With the Boltzmann equation for a metal (r2SCAN, scaled by Ziman's formula, with PBEsol's spin-orbit correction), we obtain for TaW7 (P4/mmm) a Ziman resistivity ρe-ph at T = 77 K (r²SCAN plus SOC correction, if any) of 0.79 uOhm cm.